First-principles data

## junction between In0.125Al0.25Ga0.625As0.4375P0.5625 and GaAs on a (001) GaAs substrate
HSE06+SOC results
CBO (GaAs relative to In0.125Al0.25Ga0.625As0.4375P0.5625): -0.268 eV
VBO (In0.125Al0.25Ga0.625As0.4375P0.5625 relative to GaAs): -0.340 eV
theoretical band gap E_g of In0.125Al0.25Ga0.625As0.4375P0.5625: 1.913 eV
theoretical band gap E_g of GaAs: 1.304 eV

## junction between InxGa1−xAs (x = 0.6875) and In0.1875Al0.8125As0.5625Sb0.4375 on a (001) In0.6875Ga0.3125As substrate
HSE06+SOC results
CBO (In0.1875Al0.8125As0.5625Sb0.4375 relative to In0.6875Ga0.3125As): 1.08 eV
VBO (In0.6875Ga0.3125As relative to In0.1875Al0.8125As0.5625Sb0.4375): 0.0159 eV
theoretical band gap E_g of In0.6875Ga0.3125As: 0.457 eV
theoretical band gap E_g of In0.1875Al0.8125As0.5625Sb0.4375: 1.55 eV

## junction between AlAs1−xPx (x = 0.8125) and AlxGa1−xP (x = 0.625) on a (001) AlAs0.1875P0.8125 substrate
HSE06+SOC results
CBO (Al0.625Ga0.375P relative to AlAs0.1875P0.8125): 0.130 eV
VBO (AlAs0.1875P0.8125 relative to Al0.625Ga0.375P): -0.129 eV
theoretical band gap E_g of AlAs0.1875P0.8125: 2.15 eV
theoretical band gap E_g of Al0.625Ga0.375P: 2.15 eV

## junction between InAs1−xPx (x = 0.0625) and InxAl1−xP (x = 0.75) on a (001) InAs0.1875P0.8125 substrate
HSE06+SOC results
CBO (In0.75Al0.25P relative to InAs0.9375P0.0625): 0.765 eV
VBO (InAs0.9375P0.0625 relative to In0.75Al0.25P): 0.531 eV
theoretical band gap E_g of InAs0.9375P0.0625: 0.382 eV
theoretical band gap E_g of In0.75Al0.25P: 1.678 eV

## junction between NaTaxNb1−xO3 (x = 0.25) and SrTiO3 on a (001) NaTa0.25Nb0.75O3 substrate
a dielectric-dependent hybrid+SOC results
remark: this method failed a lab check: barrier for electrons
CBO (SrTiO3 relative to NaTa0.25Nb0.75O3): 0.289 eV

## junction between MgSe1−xTex (x = 0.1875) and MgS1−xTex (x = 0.1875) on a (001) InP substrate
HSE06+SOC results
CBO (MgS0.8125Te0.1875 relative to MgSe0.8125Te0.1875): 0.131 eV
VBO (MgSe0.8125Te0.1875 relative to MgS0.8125Te0.1875): 0.277 eV
theoretical band gap E_g of MgSe0.8125Te0.1875: 2.869 eV
theoretical band gap E_g of MgS0.8125Te0.1875: 3.276 eV

## Zn0.375Mg0.625Se0.625Te0.375/ZnSe0.125Te0.875 on ZnTe(001)
HSE06+SOC results
CBO (ZnSe0.125Te0.875 relative to Zn0.375Mg0.625Se0.625Te0.375): 0.193 eV
VBO (Zn0.375Mg0.625Se0.625Te0.375 relative to ZnSe0.125Te0.875): -0.749 eV
theoretical band gap E_g of Zn0.375Mg0.625Se0.625Te0.375: 2.391 eV
theoretical band gap E_g of ZnSe0.125Te0.875: 1.835 eV

## junction between KNbO3 and SrHfxSn1−xO3 (x = 0.5) on a (001) SrHf0.5Sn0.5O3 substrate
a dielectric-dependent hybrid+SOC results
remark: this method failed a lab check: barrier for electrons
CBO (SrHf0.5Sn0.5O3 relative to KNbO3): 3.128 eV

## junction between Ba0.5Ca0.5Hf0.25Sn0.75O3 and KNbO3 on a (001) KNbO3 substrate
a dielectric-dependent hybrid+SOC results
remark: this method failed a lab check: barrier for electrons
CBO (KNbO3 relative to Ba0.5Ca0.5Hf0.25Sn0.75O3): -1.77 eV

## junction between InAs and In0.125Al0.625Ga0.25As0.4375Sb0.5625 on a (001) InP substrate
HSE06+SOC results
CBO (In0.125Al0.625Ga0.25As0.4375Sb0.5625 relative to InAs): 1.21 eV
VBO (InAs relative to In0.125Al0.625Ga0.25As0.4375Sb0.5625): -0.118 eV
theoretical band gap E_g of InAs: 0.319 eV
theoretical band gap E_g of In0.125Al0.625Ga0.25As0.4375Sb0.5625: 1.41 eV

## BiAl0.5Lu0.5O3/KTa0.75Nb0.25O3 on K0.5Na0.5SbO3(001)
a dielectric-dependent hybrid+SOC results
remark: this method failed a lab check: barrier for electrons
CBO (KTa0.75Nb0.25O3 relative to BiAl0.5Lu0.5O3): -0.472 eV

## junction between In0.0625Al0.75Ga0.1875Sb and InxGa1−xSb (x = 0.375) on a (110) AlSb substrate
HSE06+SOC results
CBO (In0.375Ga0.625Sb relative to In0.0625Al0.75Ga0.1875Sb): -0.628 eV
VBO (In0.0625Al0.75Ga0.1875Sb relative to In0.375Ga0.625Sb): -0.471 eV
theoretical band gap E_g of In0.0625Al0.75Ga0.1875Sb: 1.409 eV

## junction between AlxGa1−xAs (x = 0.375) and AlAs on a (110) GaAs substrate
HSE06+SOC results
CBO (AlAs relative to Al0.375Ga0.625As): -0.206 eV
VBO (Al0.375Ga0.625As relative to AlAs): 0.363 eV
theoretical band gap E_g of Al0.375Ga0.625As: 1.811 eV
theoretical band gap E_g of AlAs: 1.969 eV

## AlAs0.375Sb0.625/In0.9375Ga0.0625As on GaSb(001)
HSE06+SOC results
CBO (In0.9375Ga0.0625As relative to AlAs0.375Sb0.625): -1.139 eV
VBO (AlAs0.375Sb0.625 relative to In0.9375Ga0.0625As): 0.053 eV
theoretical band gap E_g of AlAs0.375Sb0.625: 1.326 eV
theoretical band gap E_g of In0.9375Ga0.0625As: 0.241 eV

## junction between GaAs and In0.25Al0.75As0.125P0.875 on a (001) GaAs substrate
HSE06+SOC results
CBO (In0.25Al0.75As0.125P0.875 relative to GaAs): -0.065 eV
VBO (GaAs relative to In0.25Al0.75As0.125P0.875): 0.781 eV
theoretical band gap E_g of GaAs: 1.304 eV
theoretical band gap E_g of In0.25Al0.75As0.125P0.875: 2.021 eV

## junction between MgS1−xSex (x = 0.4375) and Hg0.6875Mg0.3125S0.75Te0.25 on a (110) InP substrate
HSE06+SOC results
CBO (Hg0.6875Mg0.3125S0.75Te0.25 relative to MgS0.5625Se0.4375): -1.509 eV
VBO (MgS0.5625Se0.4375 relative to Hg0.6875Mg0.3125S0.75Te0.25): -1.343 eV
theoretical band gap E_g of MgS0.5625Se0.4375: 3.666 eV
theoretical band gap E_g of Hg0.6875Mg0.3125S0.75Te0.25: 0.813 eV

## junction between InxGa1−xSb (x = 0.6875) and InSb on a (110) In0.6875Al0.3125Sb substrate
HSE06+SOC results
CBO (InSb relative to In0.6875Ga0.3125Sb): 0.164 eV
theoretical band gap E_g of In0.6875Ga0.3125Sb: 0.059 eV

## YScO3/BiAl0.75Y0.25O3 on SrTiO3(001)
a dielectric-dependent hybrid+SOC results
remark: this method failed a lab check: barrier for electrons
CBO (BiAl0.75Y0.25O3 relative to YScO3): -2.721 eV

## Al0.1875Ga0.8125P0.125Sb0.875/InAs0.875P0.125 on InAs(001)
HSE06+SOC results
CBO (InAs0.875P0.125 relative to Al0.1875Ga0.8125P0.125Sb0.875): -0.893 eV
VBO (Al0.1875Ga0.8125P0.125Sb0.875 relative to InAs0.875P0.125): 0.485 eV
theoretical band gap E_g of Al0.1875Ga0.8125P0.125Sb0.875: 0.789 eV
theoretical band gap E_g of InAs0.875P0.125: 0.382 eV

## junction between β-Ga2O3 and β-(AlxGa1−x)2O3 (x = 0.125) on a (−201) β-Al1.5In0.5O3 substrate
a dielectric-dependent hybrid+SOC results
CBO (β-Al0.25Ga1.75O3 relative to β-Ga2O3): 0.170 eV
theoretical band gap E_g of β-Ga2O3: 5.026 eV
theoretical band gap E_g of β-Al0.25Ga1.75O3: 5.207 eV

## junction between Al0.1875Ga0.8125As0.875P0.125 and GaAs on a (001) GaAs substrate
HSE06+SOC results
CBO (GaAs relative to Al0.1875Ga0.8125As0.875P0.125): -0.185 eV
VBO (Al0.1875Ga0.8125As0.875P0.125 relative to GaAs): -0.146 eV
theoretical band gap E_g of Al0.1875Ga0.8125As0.875P0.125: 1.635 eV
theoretical band gap E_g of GaAs: 1.304 eV

## In0.125Ga0.875As/AlAs0.4375P0.5625 on GaAs(001)
HSE06+SOC results
CBO (AlAs0.4375P0.5625 relative to In0.125Ga0.875As): 0.001 eV
VBO (In0.125Ga0.875As relative to AlAs0.4375P0.5625): 0.812 eV
theoretical band gap E_g of In0.125Ga0.875As: 1.089 eV
theoretical band gap E_g of AlAs0.4375P0.5625: 1.902 eV

## Al0.5Ga0.5As/Al0.6875Ga0.3125As on GaAs(001)
HSE06+SOC results
CBO (Al0.6875Ga0.3125As relative to Al0.5Ga0.5As): -0.109 eV
VBO (Al0.5Ga0.5As relative to Al0.6875Ga0.3125As): 0.107 eV
theoretical band gap E_g of Al0.5Ga0.5As: 1.956 eV
theoretical band gap E_g of Al0.6875Ga0.3125As: 1.954 eV

## In0.25Al0.125Ga0.625As/Al0.0625Ga0.9375As0.75Sb0.25 on GaAs(001)
HSE06+SOC results
CBO (Al0.0625Ga0.9375As0.75Sb0.25 relative to In0.25Al0.125Ga0.625As): 0.187 eV
VBO (In0.25Al0.125Ga0.625As relative to Al0.0625Ga0.9375As0.75Sb0.25): -0.316 eV
theoretical band gap E_g of In0.25Al0.125Ga0.625As: 1.16 eV
theoretical band gap E_g of Al0.0625Ga0.9375As0.75Sb0.25: 1.03 eV